## cubic Mg3CdTe4 [P-43m, No. 215]
HSE06+D3 results
net magnetic moment: 0.00 μB/formula unit

## tetragonal Nb3WFe2 [P4/mmm, No. 123]
TM results
remark: another spin order may be lower
net moment per formula unit: 1.66 μB

## trigonal Ir2Au [P-3m1, No. 164]
r²SCAN results
total magnetic moment: 0.00 μB per formula unit

## BaHg2F6 [I4/mmm]
r²SCAN+U results
magnetic moment: 0.00 μB per formula unit